DFT results

Pd/Au(111) with an interlayer of Pt (200 °C) / RPBE harmonic vibrations / ν(M–CO) of atop CO 462 cm⁻¹